DFT results

With r2SCAN+rVV10, we obtain for Mn3CrSe8 in R-3m a dNN(Mn–Se) of 2.48 Å and a dNN(Cr–Se) of 2.50 Å.